## orthorhombic BaGaO(BO3) in Pccn
r2SCAN meta-GGA results
hole eff. mass (c direction): 5.8 m_0
m_h* along a: 9.3 m_0

## rhombohedral YH2Br in R-3m
r²SCAN+rVV10 results
effective mass of holes in the a–b plane: 0.19 m_0

## orthorhombic Tl2GaBr3 in Immm
r²SCAN+rVV10 results
hole eff. mass (c direction): 0.41 m_0
hole effective mass along the b axis: 0.41 m_0
m_h* along a: 0.45 m_0

## CsH5I2O6F4 in P21/c
r2SCAN meta-GGA results
m_h* along a: 0.85 m_0
hole effective mass along the b axis: 3.4 m_0
hole eff. mass (c direction): 17 m_0